DFT results

With r²SCAN+rVV10, we obtain for CaTi3O7 (space group Pnma) a volume of the conventional unit cell (Z = 4) of 552.6 Å³ and a volume per atom of 12.56 Å³.